Computed values

- Cs3NdMo3O12 in No. 62: r²SCAN mean Bader basin volume (Cs) 36.9 Å³, mean Bader basin volume (Nd) 16.5 Å³, mean Bader basin volume (Mo) 11.1 Å³, mean Bader basin volume (O) 18.4 Å³